First-principles data

PET-MAD-S 1.6 (machine-learned potential) predicts that NaAl2S3I (Cm) has a lowest zone-centre optic mode frequency (negative when imaginary) of 38.84 cm⁻¹.